1. cubic Gd2 O3 (space group Ia-3): DFT-LDA magnetic moment per atom 0.00 μB per atom
2. monoclinic Au5 V1 (space group P2/m), ε_biax = +0.75% in the (001) plane: r2SCAN meta-GGA magnetic moment per atom 0.00 μB per atom
3. orthorhombic Fe2 Mn1 Ni3 (space group Amm2), (110) surface plane, thickness t = 7.4 Å: DFT (PBEsol) magnetic moment per atom 1.69 μB per atom
4. rhombohedral Ga16 Ir15 (space group R-3m): r2SCAN meta-GGA magnetic moment per atom 0.00 μB per atom
5. rhombohedral Ga2 Mg3 S6 (space group R3): r2SCAN meta-GGA magnetic moment per atom 0.00 μB per atom
6. ZrIrAs (space group Pnma): r²SCAN+rVV10 magnetic moment per atom 0.00 μB per atom
7. rhombohedral Bi3 In1 Se6 (space group R3m): HSE06+D3 magnetic moment per atom 0.00 μB per atom
8. monoclinic Ni1 O5 Rh1 Sc1 (space group P21/c): r²SCAN+U magnetic moment per atom 0.08 μB per atom
9. tetragonal As8 Ca1 Co3 O16 (space group P-4n2): r²SCAN+U magnetic moment per atom 0.00 μB per atom
10. rhombohedral Co2 Pt1 Sn4 (space group R-3m): r2SCAN meta-GGA magnetic moment per atom 0.00 μB per atom
11. monoclinic Ag3 Ba6 Rh1 (space group P21/c): r2SCAN meta-GGA magnetic moment per atom 0.04 μB per atom
12. D019 Sc3In: PBE+D3 magnetic moment per atom 0.36 μB per atom; vs expt.: saturation moment per atom 0.045 μB (hexagonal)
13. cubic Al2 Au1 Li1 (space group F-43m): r2SCAN meta-GGA magnetic moment per atom 0.00 μB per atom
14. tetragonal Ag1 La3 Zn2 (space group P4/mmm): r2SCAN meta-GGA magnetic moment per atom 0.10 μB per atom
15. rhombohedral O12 Rb2 Ru1 U3 (space group R-3m): r2SCAN meta-GGA magnetic moment per atom 0.00 μB per atom
16. VPd4Au3 (space group Fmmm), -2% biaxial strain in the (001) plane: r2SCAN meta-GGA magnetic moment per atom 0.00 μB per atom
17. orthorhombic Mn5 Nb6 Ru1 (space group Immm): r2SCAN meta-GGA magnetic moment per atom 0.00 μB per atom
18. orthorhombic Ir5 Mn1 Ti2 (space group Amm2): BEEF-vdW magnetic moment per atom 0.38 μB per atom
19. spinel MgTi2O4: DFT (PBEsol) magnetic moment per atom 0.00 μB per atom
20. Na6PdF8 (space group Fm-3m): r2SCAN meta-GGA magnetic moment per atom 0.00 μB per atom
21. triclinic As2 Ba1 Cr2 O8 (space group P1): PBE+U magnetic moment per atom 0.61 μB per atom
22. rhombohedral Ag1 Al1 S2 (space group R3m): r²SCAN+rVV10 magnetic moment per atom 0.00 μB per atom
23. tetragonal I5 In1 Pb2 (space group I4/mcm): r²SCAN+rVV10 magnetic moment per atom 0.00 μB per atom
24. tetragonal O4 Si1 Zr1 (space group I41/amd): r2SCAN meta-GGA magnetic moment per atom 0.00 μB per atom
25. monoclinic Ni3 Pt1 Si4 (space group Pm): r2SCAN meta-GGA magnetic moment per atom 0.00 μB per atom
26. monoclinic Al1 Cl6 Gd1 (space group C2): r²SCAN+rVV10 magnetic moment per atom 0.88 μB per atom
27. monoclinic Ga1 O4 Ta1 (space group C2/m): HSE06 hybrid DFT magnetic moment per atom 0.00 μB per atom
28. monoclinic Cu1 O2 Tm1 (space group P2/c): r2SCAN meta-GGA (remark: 4f moments left out) magnetic moment per atom 0.00 μB per atom
29. monoclinic Na2 Pu1 Se4 Th1 (space group P2/m): r²SCAN+rVV10 magnetic moment per atom 0.00 μB per atom
30. monoclinic Cr2 S8 Tl1 V3 (space group Cm): r2SCAN meta-GGA magnetic moment per atom 0.29 μB per atom
31. orthorhombic Hf2 O8 Ti1 V1 (space group C222), +2% (100) biaxial strain, out-of-plane dimension fixed: WC magnetic moment per atom 0.08 μB per atom
32. tetragonal C2 Si4 Sr1 Th1 W4 (space group P4/mmm): r2SCAN meta-GGA magnetic moment per atom 0.00 μB per atom